Within r2SCAN, harmonic, Al2TiO5 (C2/c) is found to have a highest phonon frequency calculated with r2SCAN of 917 cm^-1, a lowest cell-doubling phonon frequency calculated with r²SCAN (doubled primitive cell, imaginary modes negative) of 68 cm^-1 and a band-edge frequency ratio f_upper/f_lower of the first phononic bandgap calculated with r2SCAN (1 if no gap exists) of 1. Within r2SCAN, harmonic, ZnInAlO4 (Cmcm) is found to have a highest phonon frequency calculated with r2SCAN of 865 cm^-1, a lowest wavenumber of the cell-doubling phonons calculated with r2SCAN (negative if imaginary) of 67 cm^-1, a band-edge frequency ratio f_upper/f_lower of the first phononic bandgap calculated with r2SCAN (1 if no gap exists) of 1, a r2SCAN rms vibrational amplitude of In per Cartesian direction at 0 K of 0.0323 Å, an average vibrational frequency of In (r2SCAN) of 176 cm^-1 and an average force constant of the In atoms from the r2SCAN meta-GGA of 274 N/m. Tc2PdPt8 (C2/m) was studied in r2SCAN, harmonic, where its highest phonon frequency calculated with r2SCAN equals 225 cm^-1, its lowest wavenumber of the cell-doubling phonons calculated with r2SCAN (negative if imaginary) equals 44 cm^-1, its band-edge frequency ratio f_upper/f_lower of the first phononic bandgap calculated with r2SCAN (1 if no gap exists) equals 1, its r2SCAN rms vibrational amplitude of Pt per Cartesian direction at 0 K equals 0.02786 Å, its average force constant of the Pt atoms from the r2SCAN meta-GGA equals 201 N/m and its r2SCAN rms vibrational amplitude of Pt per Cartesian direction at 298 K equals 0.06 Å. Within r2SCAN, harmonic, GaGe2Sb (I-42d) is found to have a highest phonon frequency calculated with r2SCAN of 275 cm^-1, a lowest wavenumber of the cell-doubling phonons calculated with r2SCAN (negative if imaginary) of 50 cm^-1, a band-edge frequency ratio f_upper/f_lower of the first phononic bandgap calculated with r2SCAN (1 if no gap exists) of 1.04 and a CV per unit volume at 298 K (r²SCAN, harmonic) of 1.499 MJ/(m³·K).